Ti₃NbSn₂ intermetallic (P3̄m1) | DFT (r2SCAN) | magnetic moment: 0.0 μB/atom
Cr4Mn (I4/m) | DFT (r2SCAN) | magnetic moment: 0.0 μB/atom
indium gallium sulfide InGaS₃ (Cc) | r²SCAN+rVV10 | magnetic moment: 0.0 μB/atom
CaMg6Zn3 (P63mc) | DFT (r2SCAN) | magnetic moment: 0.0 μB/atom
potassium niobium tungsten oxide KNbWO₆ (Ima2) | r²SCAN+U | magnetic moment: 0.0 μB/atom
CeTl₂P₂S₇ (P2₁/c) | r²SCAN+D3 (remark: D3 may have made this false) | magnetic moment: 0.1 μB/atom
rubidium titanium telluride RbTiTe₂ (C2/c) | r²SCAN+rVV10 | magnetic moment: 0.0 μB/atom
CaNb2O6 (C2/m) | DFT (r2SCAN) | magnetic moment: 0.0 μB/atom
tungsten telluride WTe₂ (Pmn2₁) | HSE06+D3 | magnetic moment: 0.0 μB/atom
TiGe₂O₆ (P4₂/mnm) | hybrid DFT (HSE06) | magnetic moment: 0.0 μB/atom
V3(P2S6)2 (C2) | r²SCAN+rVV10 | magnetic moment: 0.1 μB/atom
C₂H₁₄Cl₂CuN₁₀O₁₄ (P1̄) | r²SCAN+rVV10 | magnetic moment: 0.0 μB/atom